Computed values

When (SF3)(BF4) in P213 is calculated with r²SCAN+rVV10, the volume of the unit cell is 478.4 Å³, the number of formula units Z is 4 and the volume per atom is 13.29 Å³.

When Rb4Ho4TcGe in P-1 is calculated with r²SCAN, the unit cell volume (40 atoms) is 2766 Å³.

When TiNbCSi in Pmm2 is calculated with GGA-PBEsol, the unit cell volume (Z = 2) is 109.4 Å³ and the volume per atom is 13.68 Å³.

When LiCa4GaAs2Te3 in P21/c is calculated with r²SCAN+rVV10, the volume of the conventional unit cell is 1183 Å³ and the number of atoms in the cell is 44.

We ran PET-OMAD-S (machine-learned potential) on InGa2Sb3 in Imm2 and found that its unit cell volume is 365.3 Å³ and its number of formula units Z is 2.

When monticellite (CaMgSiO4) is calculated with r²SCAN, the volume of the unit cell (28 atoms) is 338.8 Å³.

We ran GGA-PBE on Ba2SbTaO6 in R-3 and found that its conventional cell volume (hexagonal axes, 30 atoms) is 473.2 Å³ and its volume per atom is 15.77 Å³.

We ran r²SCAN+rVV10 on CsV3Te3 in P-1 and found that its conventional cell volume (Z = 2) is 404.2 Å³.

We ran optB88-vdW on B19 TiNi and found that its unit cell volume is 53.96 Å³, its number of atoms in the cell is 4 and its volume per atom is 13.49 Å³.

When Mg2CdZnO4 in P3m1 is calculated with LDA, the cell volume V is 98.95 Å³, the number of formula units Z is 1 and the volume per atom is 12.37 Å³.

When Ca2GeSe3 in Immm is calculated with r²SCAN+rVV10, the cell volume V is 296.9 Å³ and the number of formula units Z is 2.

When B6P5N in P-62m is calculated with GFN1-xTB (tight binding), the volume of the conventional unit cell (Z = 1) is 185.6 Å³.

We ran PET-OMat-S (machine-learned potential) on LaCo3NiZn in P-6m2 and found that its volume of the unit cell is 90.07 Å³ and its number of formula units Z is 1.

We ran r²SCAN+D3(BJ)-ATM on IrPt2AgO6 in R3 and found that its unit cell volume (hexagonal axes) is 350.5 Å³ and its number of atoms in the cell is 30.

When ScPtZn in I4mm is calculated with r²SCAN, the unit cell volume is 99.59 Å³, the number of formula units Z is 2 and the volume per atom is 16.60 Å³.

When RbBrCl in I4/mmm is calculated with r²SCAN+rVV10, the cell volume V is 424.0 Å³ and the number of formula units Z is 4.

When NiAs-type TiS is calculated with HSE06, the cell volume is 57.64 Å³ and the number of formula units Z is 2.

We ran rigid-ion Morse (force field) on BaCaTi2O6 in Pm (remark: doubtful) and found that its unit cell volume is 121.1 Å³ and its number of formula units Z is 1.

When CrRh5 in Cmmm is calculated with GGA-PBEsol, the cell volume V is 159.6 Å³ and the number of atoms in the cell is 12.

We ran GGA-PBEsol on Co5Ni3Si4 in Pm and found that its volume of the conventional unit cell is 124.6 Å³ and its number of formula units Z is 1.

When Zr6NiGe2 in P-62m is calculated with r²SCAN, the conventional cell volume (Z = 1) is 177.2 Å³.

We ran PET-OMat-S (machine-learned potential) on wurtzite ZnSe and found that its cell volume (4 atoms) is 94.60 Å³.

When HgZn3S3Se in R3m is calculated with SOGGA, the unit cell volume (hexagonal axes) is 508.6 Å³ and the number of formula units Z is 3.

When MoNi in P4/nmm is calculated with MS-B86bl, the volume of the unit cell is 52.38 Å³ and the number of formula units Z is 2.